Simulation summary

| formula | symmetry | functional | nearest neighbours (Cu–Se) [Å] | nearest neighbours (As–Se) [Å] | nearest neighbours (Mg–Se) [Å] |
|---|---|---|---|---|---|
| Cu2MgAsSe4 | I-42m | r2SCAN | 2.40 | 2.53 | 2.59 |